Computed values

crystal	symmetry	system	functional	result
LiNiScSi	F-43m, cubic	(001) in-plane biaxial strain of -1.2%	r2SCAN	lowest zone-center optical phonon frequency (negative if imaginary) 214.8 cm-1
AsO3Sc	R3m, rhombohedral	keeping the YAsO3 lattice	r²SCAN+D3(BJ)-ATM	lowest zone-center optical phonon frequency (negative if imaginary) 144.0 cm-1; mean clamped-ion dielectric constant 3.626; direction-averaged n(0) 1.904; linear birefringence (e-ray index minus o-ray index) -0.171
Sc3VO4Br4	Fmm2	at 6 GPa	r²SCAN+D3(BJ)	lowest zone-center optical phonon frequency (negative if imaginary) 52.08 cm-1
O6Pb2RuSr	R-3, rhombohedral	-	HSE06	lowest zone-center optical phonon frequency (negative if imaginary) -500.2 cm-1